Calculated properties

Within r2SCAN, LaBiO3 (#161) is found to have an average vibrational frequency of the lanthanum atoms of 133 cm-1, an average vibrational frequency of the bismuth atoms of 103 cm-1 and an average vibrational frequency of the oxygen atoms of 330 cm-1.

BaVN2 (#64) was studied in r2SCAN, where its average vibrational frequency of the barium atoms equals 96 cm-1, its average vibrational frequency of the vanadium atoms equals 343 cm-1 and its average vibrational frequency of the nitrogen atoms equals 455 cm-1.

Y4GeO8 (#62) was studied in r2SCAN, where its average vibrational frequency of the yttrium atoms equals 196 cm-1, its average vibrational frequency of the germanium atoms equals 298 cm-1 and its average vibrational frequency of the oxygen atoms equals 428 cm-1.

Within r²SCAN+rVV10, BrCl (Cmcm) is found to have an average vibrational frequency of the bromine atoms of 105 cm-1 and an average vibrational frequency of the chlorine atoms of 169 cm-1.